{"formula": "Ge3C3Sb2", "sg": "P-1, No. 2", "xc": "r²SCAN+rVV10", "density ρ [g/cm^3]": 4.96, "decomposition energy ΔE_d (compound minus competing phases) [meV atom⁻¹]": 51, "cohesive energy (E_coh) [eV atom⁻¹]": 5.06, "total density of states (TDOS) at E_F [per eV per atom]": 0.04}
{"formula": "Ti5MoSn2", "sg": "I4/mmm", "xc": "r²SCAN", "orbital-resolved DOS at E_F for Ti 3d (eV⁻¹ per Ti atom)": 1.07, "orbital-resolved DOS at E_F for Mo 4d (eV⁻¹ per Mo atom)": 0.27, "orbital-resolved DOS at E_F for Sn 5s (eV⁻¹ per Sn atom)": 0.011, "orbital-resolved DOS at E_F for Sn 5p (eV⁻¹ per Sn atom)": 0.16}
{"formula": "Cs4MgCdSn2", "sg": "C2/m", "case": "C2/m order with 33% unlike pairs", "xc": "r²SCAN", "theoretical bandgap energy [eV]": 0.46}
{"formula": "Sc2HfZn3", "sg": "P4/mmm, No. 123", "xc": "r²SCAN", "G [GPa]": 51.1, "modulus of elasticity in tension [GPa]": 130, "Poisson's coefficient ν": 0.27, "density ρ [g/cm^3]": 7.08, "bulk modulus [GPa]": 94.5, "universal anisotropy": 1.7}
{"formula": "CdZnGe2P4", "sg": "I-4, No. 82", "case": "Sb-for-Ge substitution, site 2d at 0 0.5 0.75", "xc": "r²SCAN with HSE06 band edges", "zero-phonon transition energy for hole capture by the q = 0 defect [eV]": 1.36, "Franck-Condon shift d_FC for capture of a hole by a center of charge 0 [eV]": 0.26, "average phonon energy for hole capture in charge state 0 [meV]": 33, "lower bound on the Huang–Rhys factor S for hole capture in charge state 0": 7.9, "crossing-point barrier for nonradiative multiphonon hole capture by the center in charge state 0 [eV]": 1.17, "PL peak position for radiative hole capture by the 0 charge state [eV]": 1.10}
{"formula": "Nb5W", "sg": "Cmmm", "xc": "r²SCAN", "small-sphere absorption in water over the 400–700 nm range [μm²/μm³]": 12, "small-sphere absorption in water over the 700–1350 nm range [μm²/μm³]": 4.6}
{"formula": "CdS6I2", "sg": "C2/m", "xc": "r²SCAN+rVV10", "m_h* (∥ c) [m_e]": 1.4, "hole effective mass along the b axis [m_e]": 14}
{"formula": "ScTi2In", "sg": "Ama2, No. 40", "xc": "r²SCAN", "magnetisation μ_0M [T]": 0.55, "degree of spin polarisation at the Fermi energy [%]": 37}